First-principles data

- cubic MnPtCuAl [No. 216], up-up-down-down spin configuration: DFT (PBEsol) (remark: doubtful) energy relative to the parallel start 73.86 meV per Mn atom